| compound | symmetry | theory | relative contribution of polar optical phonons to hole scattering in the pure crystal at 900 K [%] | thermoelectric power factor (PF) anisotropy ratio, best/worst axis, with hole doping optimized for the best axis (AMSET, T = 900 K) | AMSET best-axis power factor S²σ at optimal hole doping at 900 K [μW/(cm K²)] | p-type conductivity at p = 10¹⁹ cm⁻³ and 900 K (AMSET) [S/cm] | hole mobility at p = 10¹⁹ cm⁻³ and 900 K (AMSET) [cm²/(V s)] |
|---|---|---|---|---|---|---|---|
| FeSi4P4 | P1 | AMSET without the carriers' screening of phonons (r2SCAN's bands fitted to HSE06's, with spin-orbit coupling) | 90 | 2.4 | 44.9 | 26 | 16 |